| crystal | symmetry | theory | result |
|---|---|---|---|
| Na3NbS4 | P-43m | SevenNet-l3i5 (machine-learned potential) | volume of the unit cell 330.1 Å³; number of atoms in the cell 8 |
| SnHfZn2O6 | R3 | r2SCAN | volume of the unit cell (hexagonal axes, Z = 3) 344.2 Å³ |